Computed values

## BiSbSe2Te (P3m1)
rev-vdW-DF2 results
volume of the unit cell: 152.8 Å³
number of formula units Z: 1

## PbSnO3 (lead metastannate) (I4/m)
DFT (r2SCAN) results
volume of the unit cell (Z = 8): 681.2 Å³
volume per atom: 17.03 Å³

## Sc2AgGa2 (P4/mbm)
MACE-MPA-0 (machine-learned potential) results
volume of the unit cell (Z = 2): 194.2 Å³

## Ne (neon) (Fm-3m)
PET-OMat-S+D3(BJ) (machine-learned potential) results
volume of the unit cell: 80.66 Å³
number of atoms in the cell: 4
volume per atom: 20.16 Å³

## Ge3Si2Sn (P3m1)
PET-OMat-S (machine-learned potential) results
volume of the unit cell (Z = 1): 147.0 Å³

## C2TiV2 (P-3m1)
DFT (r2SCAN) results
volume of the unit cell (5 atoms): 53.65 Å³

## Ta2ZrGe6 (C222)
DFT-PBEsol results
volume of the unit cell: 293.8 Å³
number of atoms in the cell: 18

## AgS4YZr (Imma)
PET-OMAD-S+D3(BJ) (machine-learned potential) results
volume of the unit cell: 614.0 Å³
number of formula units Z: 4

## InLa3Te2 (C2/m)
DFT (r2SCAN) results
volume of the unit cell (Z = 4): 841.2 Å³

## MgO2Zn (Pmn2_1)
SevenNet-0 (machine-learned potential) results
volume of the unit cell (8 atoms): 98.48 Å³

## BrCuO2Sr2 (R-3m)
DFT (r2SCAN) results
volume of the unit cell (hexagonal axes): 400.9 Å³
number of formula units Z: 3

## TbN (Fm-3m)
BEEF-vdW results
volume of the unit cell (Z = 4): 121.8 Å³